r²SCAN with spin–orbit coupling run on Fe2CoNi8 [C2/m] finished: spin contribution to the magnetization = 1.30 T
r²SCAN run on ordered Sn₀.₈Ge₀.₂ [Imma] finished: formation energy per atom = 0.04 eV per atom
r²SCAN run on RuNi2Cu [P-6m2], (11-20) surface, 5.1 Å film finished: DOS near EF (about ±0.2 eV) = 1.088 states/eV per atom, spin polarization near the Fermi level = -12.66 %, max. atomic spin moment ms = 1.438 μB
r²SCAN+rVV10 run on Ho₂NdNa₃Se₆ [C2/m] finished: energy separation between the two highest valence bands = 0.00 eV
r²SCAN shifted to the HSE06 gap run on Li₂K₃IO₆ [C2/m] finished: direct absorption onset at α = 1 μm⁻¹ = 4.79 eV, calculated E_onset − Eg = 0.87 eV, direct absorption onset at α = 10 μm⁻¹ = 5.63 eV, direct optical absorption coefficient α at λ = 589 nm = 0.00 per μm, ideal solar conversion efficiency of a 0.5 micron thick PV cell without phonon-assisted absorption = 0.0 %
r²SCAN+rVV10 run on Hg3(BO3)2 [R-3c], at 300 K finished: cubic anharmonic force as a percentage of the harmonic force at classical thermal displacements = 15, 100 × τ_4ph⁻¹/τ_total⁻¹ for heat-carrying modes = 21, off-diagonal contribution to lattice thermal conductivity in percent = 15
r²SCAN run on InAuAgBa [R3m] finished: In-site Vzz = 11.3 ×10²¹ V/m², quadrupole asymmetry parameter for indium = 0.00, modulus of the indium nuclear quadrupole coupling e²Qq/h = 210 MHz, highest NQR transition frequency for In = 35.0 MHz
r²SCAN run on Cu, dilute W dopant (remark: it replaces Cu) finished: E_sol relative to the pure solute element = 2.49 eV, solution energy at the solubility limit = 2.49 eV, volume change of the host lattice = 6.2 Å³ per solute atom, solute magnetic moment = 0.2 μB, maximum binding energy between the solute and a neighbouring vacancy = -0.03 eV